## In6NP4As (P3m1), at 1 GPa
PBEsol results
remark: without LO-TO splitting
highest zone-center phonon: 492 cm⁻¹

## C₁₂H₈MoN₂O₄Zn (P2₁/m, no. 11)
r2SCAN+rVV10 shifted to the HSE06 gap results
refractive index at long wavelengths: 1.99
electronic permittivity: 3.97
refractive index at 589 nm: 2.09
birefringence at long wavelengths: 0.510
birefringence at 589 nm: 0.628
Abbe number: 13

## MnV₃S₆ (P6₃22, no. 182)
r2SCAN results
electrons per atom (filled shells, Mn 3d): 5.3
band centre from the Fermi level (filled shells, Mn 3d): -3.35 eV
electrons per atom (filled shells, V 3d): 3.9
band centre from the Fermi level (filled shells, V 3d): -2.43 eV
electrons per atom (filled shells, S 3p): 4.6
band centre from the Fermi level (filled shells, S 3p): -3.87 eV

## Y₄Ga₂O₉ (P2₁/c, no. 14), Ga on the Y site, Wyckoff 4e, fractional coordinates (0.27, 0.1, 0.8), defect formation energy minimized over allowed chemical potentials
r2SCAN with HSE06 band edges results
remark: further charges may be stable
formation energy with Fermi level in mid gap: 1.29 eV

## ScTi₂Ga₄(1 0 1) surface (I4/mmm, no. 139), thickness t = 4.2 Å
r2SCAN results
work function: 4.40 eV

## Lu₂Mo₃O₁₂ (Pbcn, no. 60)
r2SCAN + SOC results
r2SCAN gap with the coupling: 4.23 eV

## Sc₃Ag₂In₃ (P6̄2m, no. 189)
r2SCAN results
width of hyperbolic range: 0.00 eV
mean interband ε2 from 800 to 2500 nm: 34

## Sn₄BiSb₂ (R3̄m, no. 166)
r2SCAN+rVV10 results
states at the Fermi level per eV per atom of its element (Sn 5s): 0.086
states at the Fermi level per eV per atom of its element (Sn 5p): 0.22
states at the Fermi level per eV per atom of its element (Bi 6s): 0.016
states at the Fermi level per eV per atom of its element (Bi 6p): 0.40
states at the Fermi level per eV per atom of its element (Sb 5s): 0.030
states at the Fermi level per eV per atom of its element (Sb 5p): 0.28